HSE06 predicts that a F-for-S substitution (FS) in TiMgCu₂S₄ (space group I-42m, no. 121) (remark: further charges may be stable) has a transition level above valence band (+1/0) of 1.11 eV and a transition level below conduction band (+1/0) of 0.84 eV. HSE06 predicts that the C self-interstitial (Cᵢ) in T2-Al₂MgC₂ (space group P-3m1, no. 164) has a transition level above valence band (+2/+1) of 0.59 eV, a transition level below conduction band (+2/+1) of 1.91 eV, a transition level above valence band (+1/0) of 0.96 eV, a transition level below conduction band (+1/0) of 1.53 eV, a transition level above valence band (0/-1) of 1.46 eV and a transition level below conduction band (0/-1) of 1.04 eV. HSE06 predicts that a H interstitial defect (Hᵢ) in PbIBr (space group Pnma, no. 62) has a transition level above valence band (+1/-1) of 2.07 eV and a transition level below conduction band (+1/-1) of 1.19 eV. PBE0 gives a Si-for-La substitution neighboring the O self-interstitial (Si_La–Oᵢ) in hexagonal La₂O₃ (space group P-3m1, no. 164) a transition level above valence band (+3/+2) of 0.92 eV, a transition level above valence band (+2/+1) of 1.43 eV and a transition level above valence band (+1/-1) of 2.06 eV. HSE06 predicts that a vacancy on the Zn sublattice (VZn) in Be₂ZnSe₃ (space group Cc, no. 9) has a transition level above valence band (-1/-2) of 1.08 eV and a transition level below conduction band (-1/-2) of 2.45 eV. HSE06 gives a F-for-S substitution (FS) in CaB₄S₇ (space group Pmn2₁, no. 31) (site 4b, x/a = 0.12, y/b = 0.33, z/c = 0.47) a transition level above valence band (+1/0) of 2.85 eV, a transition level below conduction band (+1/0) of 0.92 eV, a transition level above valence band (0/-1) of 2.97 eV and a transition level below conduction band (0/-1) of 0.81 eV. r²SCAN with HSE06 band edges predicts that Cl on O's site in Mg6ZrO8 (space group Fm-3m) (site 24e at 0.24 0 0) (remark: further charges may be stable; The perfect crystal gains by a distortion that a defect or a carrier set off in another calculation, so it is probably unstable at 0 K, and these numbers are for the undistorted form) has a transition level above valence band (+1/0) of 4.54 eV and a transition level below conduction band (+1/0) of 1.67 eV. r²SCAN+rVV10 with HSE06 band edges gives a Pb-for-Tl substitution (PbTl) in Tl₃BSe₃ (space group P2₁/m, no. 11) (4f position, fractional coordinates 0.27, 0.56, 0.67) a transition level above valence band (+1/0) of 1.23 eV and a transition level below conduction band (+1/0) of 0.01 eV. HSE06 gives a vacancy on the B sublattice (VB) in Ba₈Al₁₀O₄₁B₁₂ (space group P-1, no. 2) (on the 2i (0.07, 0.43, 0.33) site) a transition level above valence band (+1/-1) of 2.61 eV, a transition level below conduction band (+1/-1) of 3.64 eV, a transition level above valence band (-1/-2) of 3.40 eV, a transition level below conduction band (-1/-2) of 2.84 eV, a transition level above valence band (-2/-3) of 3.81 eV and a transition level below conduction band (-2/-3) of 2.44 eV. r²SCAN with HSE06 band edges predicts that a F-for-Se substitution (FSe) in ordered Cd₀.₂Zn₀.₈Se (space group R3m, no. 160) (Wyckoff site 3a, x = 0, y = 0, z = 0.64) (remark: further charges may be stable) has a transition level above valence band (+1/-1) of 1.14 eV and a transition level below conduction band (+1/-1) of 0.77 eV. HSE06 gives O vacancy in Mg2Mo3O8 (space group P63mc) (site 6c at 0.49 0.51 0.58) a transition level above valence band (+2/+1) of 1.51 eV, a transition level below conduction band (+2/+1) of 1.47 eV, a transition level above valence band (+1/0) of 1.66 eV, a transition level below conduction band (+1/0) of 1.32 eV, a transition level above valence band (0/-1) of 2.76 eV and a transition level below conduction band (0/-1) of 0.22 eV. HSE06 gives a Mn-for-Zn substitution (MnZn) in SrZn₂As₂O₈ (space group P2₁/c, no. 14) (atomic position 4e: 0.43, 0.07, 0.72) a transition level above valence band (+2/+1) of 0.42 eV and a transition level below conduction band (+2/+1) of 4.66 eV. r²SCAN with HSE06 band edges predicts that a F-for-O substitution (FO) in petedunnite (ZnCaSi₂O₆) (at (0.14, 0.25, 0.68), Wyckoff 8f) has a transition level above valence band (+1/-1) of 5.12 eV and a transition level below conduction band (+1/-1) of 1.05 eV. DD-RSH-CAM gives a H interstitial defect (Hᵢ) in Na₄GeO₄ (space group P-1, no. 2) a transition level above valence band (+1/-1) of 5.70 eV and a transition level below conduction band (+1/-1) of 1.68 eV. r²SCAN with HSE06 band edges gives a S-for-O substitution (SO) in rutile HfO₂ (remark: further charges may be stable) a transition level above valence band (+4/+2) of 1.40 eV, a transition level below conduction band (+4/+2) of 4.24 eV, a transition level above valence band (+2/0) of 1.41 eV and a transition level below conduction band (+2/0) of 4.23 eV. DD-RSH-CAM predicts that F vacancy in Sr5V3O12F (space group P63/m) has a transition level above valence band (+1/0) of 5.17 eV. HSE06 predicts that an O-for-Sb substitution (OSb) in ordered ZnSiSb₀.₅As₁.₅ (space group C2, no. 5) has a transition level above valence band (+1/-1) of 0.98 eV and a transition level below conduction band (+1/-1) of 0.40 eV. HSE06 gives a N-for-Se substitution (NSe) in As₂SeS₂ (space group P2₁/c, no. 14) a transition level above valence band (+1/0) of 0.34 eV, a transition level below conduction band (+1/0) of 1.45 eV, a transition level above valence band (0/-1) of 0.62 eV and a transition level below conduction band (0/-1) of 1.17 eV. r²SCAN with HSE06 band edges gives Mg on Ga's site in NaGaO2 (space group Pna21) (remark: further charges may be stable) a transition level above valence band (0/-1) of 2.07 eV and a transition level below conduction band (0/-1) of 2.59 eV. HSE06 gives Sb on Sn's site in BaSnF6 (space group R-3) a transition level above valence band (+1/-1) of 5.67 eV and a transition level below conduction band (+1/-1) of 2.18 eV. HSE06 gives a vanadium-for-Zn substitution in ZnBa₂Sb₂ (space group Ibam, no. 72) a transition level above valence band (+1/0) of 0.35 eV and a transition level below conduction band (+1/0) of 0.45 eV. r²SCAN+rVV10 with HSE06 band edges predicts that a H interstitial defect (Hᵢ) in Te₂SO₇ (space group Pmn2₁, no. 31) has a transition level above valence band (+1/-1) of 3.35 eV and a transition level below conduction band (+1/-1) of 1.61 eV. r²SCAN with HSE06 band edges gives a S-for-F substitution (SF) in Al₂Ba₃F₁₂ (space group Pnnm, no. 58) (Wyckoff position 4g (0.04, 0.86, 0)) (remark: further charges may be stable) a transition level above valence band (0/-1) of 4.95 eV and a transition level below conduction band (0/-1) of 4.27 eV. HSE06 predicts that a vacancy on the Ca sublattice (VCa) in NiCa₄O₆ (space group R-3c, no. 167) (Wyckoff site 6a, x = 0, y = 0, z = 0.25) has a transition level above valence band (+2/0) of 0.89 eV, a transition level below conduction band (+2/0) of 2.15 eV, a transition level above valence band (0/-2) of 1.23 eV and a transition level below conduction band (0/-2) of 1.81 eV.